We ran rVV10 on hexagonal MoTe₂ (+2.4% [112̄0]/[0001] shear strain) and found that its lowest ω_opt(Γ) (< 0 if imaginary) is 21.51 1/cm.
We ran r²SCAN on Ba2Mg6In3 (space group P-62m) and found that its imaginary part of the dielectric constant due to interband transitions at 3 eV is 9.9 and its imaginary part of the dielectric constant due to interband transitions at 5 eV is 2.5.
We ran r²SCAN on Mg2PtAu (space group P4/mmm) and found that its Fermi-level DOS projected onto Pt 5d orbitals (per eV per Pt atom) is 0.19 and its Fermi-level DOS projected onto Au 5d orbitals (per eV per Au atom) is 0.041.
When HgTe (space group P3₂21) is calculated with r2SCAN+rVV10, the energy above hull (E_hull) is 9 meV per atom, the cohesive energy is 1.78 eV per atom, the crystallographic density D_x is 8.84 g/cm³ and the ΔE_f with SOC is -0.161 eV per atom. In experiments on HgTe (F-43m), the cohesive energy is 1.6 eV per atom (298 K), the density is 8.08 g/cm³ (single crystal, 298 K) and the formation enthalpy is -33.9 kJ/mol (298 K).
We ran B3LYP on pyrochlore KOs₂O₆ and found that its computed electronic band gap is 0.0 eV. In experiments on it, the band gap is 0 eV (β-pyrochlore, a metal, no gap).
We ran r²SCAN on Sr₂PtGeN (space group P2₁/m) and found that its resistivity–mean free path product along the worst axis is 125 ×10⁻¹⁶ Ω m².
When VMnFe₂ (space group P4/mmm) is calculated with r²SCAN, the D(E_F) is 0.71 per eV per atom.
When SrPt₄As₆ (space group C2/c) is calculated with r2SCAN + spin-orbit coupling (remark: The undoped crystal's own electrons and holes change the coefficient by 10 μV/K or more up to 10¹⁹ per cm³ at 600 K and up to 10²⁰ at 900 K, and the second set's often at heavier doping and lower temperature too. Those values, of which some even have their sign reversed, hang on the gap, and on giving electrons and holes the same relaxation time. r2SCAN usually makes a gap too narrow. HSE06 gives these bands a gap of 0.49 eV), the Seebeck coeff. (intrinsic, 3rd most conductive direction, 300 K) is 248 μV/K, the Seebeck coeff. (intrinsic, 3rd most conductive direction, 600 K) is 122 μV/K and the Seebeck coeff. (intrinsic, 3rd most conductive direction, 900 K) is 40 μV/K.
When Co₂MnO₆ (space group P1̄) is calculated with r2SCAN+U+rVV10, the Co 3d PDOS per atom integrated over occupied states is 6.9, the normalized first moment of the occupied Co 3d projected density of states about the VBM is -3.52 eV, the Mn 3d PDOS per atom integrated over occupied states is 4.8, the normalized first moment of the occupied Mn 3d projected density of states about the VBM is -3.72 eV, the O 2p PDOS per atom integrated over occupied states is 4.8 and the normalized first moment of the occupied O 2p projected density of states about the VBM is -2.92 eV.
We ran r²SCAN on Hf₂SeS (space group Imma) and found that its electronic density of states near the Fermi level (within about 0.2 eV) is 0.379 states/eV per atom, its polycrystalline shear modulus in the Voigt-Reuss-Hill approximation is 52.52 GPa, its Hill-averaged Young's modulus is 132.1 GPa, its Poisson's ratio from the Hill-averaged bulk and shear moduli is 0.257, its aggregate compressional wave velocity V_P is 3.949 km/s and its S-wave velocity of the polycrystalline material is 2.258 km/s.
When La₃CuO₅ (space group P2₁/m) is calculated with r2SCAN+rVV10, the crystallographic density D_x is 6.01 g/cm³, the decomposition energy ΔE_d (compound minus competing phases) is 48 meV per atom and the cohesive energy is 6.62 eV per atom.
We ran r2SCAN+rVV10 on W(110) on Sr-ended SrHfO3(101) (orthorhombic perovskite structure) (remark: this method failed a lab check: a work of adhesion's change between two substrates) and found that its separation work is 1.19 J m-2, its adhesion work (no more than twice the surface energy of the metal) is 1.19 J m-2 and its Young's contact angle is 134 deg.
When Cu₃Al(001) [Pmmn] grown on PtSe₂(0001) [P3̄m1] is calculated with r2SCAN+rVV10, the ideal work of separation (W_sep) is 0.93 J m-2, the shortest interfacial contact distance is 2.30 Å and the Φ(film) − Φ(substrate) is -0.18 eV.
When Al₆TeSe₅ (space group C2/m) is calculated with SevenNet-l3i5 (machine-learned potential), the S-wave velocity of the polycrystalline material is 2.692 km/s and the Debye characteristic temperature from elastic data is 323.7 K.
When Sc₂BiAs (space group R3̄m) is calculated with r²SCAN, the elastic shear modulus is 44.5 GPa, the modulus of elasticity is 112 GPa, the Poisson's ratio ν is 0.26, the crystallographic density D_x is 6.57 g/cm³, the inverse volume compressibility is 76.6 GPa and the universal anisotropy index A^U is 0.63.
We ran Boltzmann equation in r2SCAN on MgGeP2 (space group I-42d) and found that its coherence fraction κ_C/(κ_P + κ_C) at 300 K from r2SCAN BTE calculations is 0.93 %, its κ_L,max/κ_L,min at 300 K (r2SCAN, BTE) is 1.14, its worst-direction phonon thermal conductivity k_ph at 300 K (Boltzmann transport, r2SCAN) is 22.56 W/m·K, its mean relative spectral width of the phonon modes at 300 K from Boltzmann transport theory at the r²SCAN level is 0.67 % and its r2SCAN direction-averaged lattice thermal conductivity κ_L at 300 K is 23.6 W/m·K.
We ran r²SCAN on a neutral missing S atom in Tl₂GeS₃ (space group P1̄) (S-rich limit) and found that its formation energy E_f is 1.4 eV.
We ran r2SCAN+U on MnGeO₄ (space group I4₁md) and found that its computed direct band gap is 1.54 eV.
When Ba4ZrN4 (space group P-1) is calculated with r2SCAN shifted to the HSE06 gap, the refractive index at 589 nm in a direction 15° from the b axis is 2.73, the n(589 nm) at 37° from c is 2.83 and the index of refraction at 43° to the a-axis for a wavelength of 589 nm is 3.05.
We ran r²SCAN on RhPt3 (space group I4/mmm) and found that its free-carrier plasma frequency is 7.38 eV, its Fermi velocity v_F (rms) is 4.94 ×10⁵ m/s, its ρ_0λ product is 5.24 ×10⁻¹⁶ Ω m², its lowest plasma frequency ω_p is 6.97 eV, its largest intraband plasma frequency is 7.58 eV and its electrical resistivity times electron mean free path (ρ·λ) for transport along the best axis is 5.01 ×10⁻¹⁶ Ω m².
When RuIrO4 (space group Cmmm) is calculated with vdW-DF2 (remark: doubtful: it includes the strain energy of another functional's geometry), the E_form is -1.2 eV per atom.
When negative charge carriers (e⁻) in BaSrTe₂ (space group R3̄m) is calculated with r2SCAN + spin-orbit coupling, the largest ratio of power factor to scattering time at 300 K is 10 ×10¹⁰ W/(m K² s), the largest ratio of power factor to scattering time at 600 K is 28 ×10¹⁰ W/(m K² s) and the largest ratio of power factor to scattering time at 900 K is 51 ×10¹⁰ W/(m K² s).
We ran GGA-PBEsol on Ag₃AuSb₄Te₄ (space group P1) (ordered Cm structure) and found that its electronic density of states near the Fermi level (within about 0.4 eV) is 0.301 states/eV per atom.
We ran r²SCAN on Sr12MgAg5 (space group Immm) and found that its volume per atom is 39 Å³/atom.